ScPdPt (Cmcm) by r2SCAN => average Sc Bader charge 1.71 e, average Pd Bader charge -0.45 e, average Pt Bader charge -1.26 e